First-principles data

DFT-PBEsol run on PbHfS₃ (lead hafnium sulfide) (R3̄, No. 148), sheared by +0.75% between the [112̄0] and [0001] axes finished: theoretical VBM–CBM gap = 1.04 eV
DFT-PBEsol run on RbY₂InS₄ (rubidium yttrium indium sulfide) (P6̄m2, No. 187), under biaxial strain of +1% in the (112̄0) plane finished: theoretical VBM–CBM gap = 1.52 eV
DFT-PBEsol run on Ta₂B (tantalum boride) (I4/mcm, No. 140), -1.5% [100] uniaxial strain finished: theoretical VBM–CBM gap = 0.00 eV; vs measured: unstrained Ta2B (C16 (Al2Cu type), I4/mcm): band gap = 0 eV (a metal, no gap)
GFN1-xTB (tight binding) run on ordered Ge₀.₂₅Si₀.₇₅ (P2/m, No. 10) (remark: doubtful: the gap is so narrow that the bands may be crossed or inverted) finished: theoretical VBM–CBM gap = 0.05 eV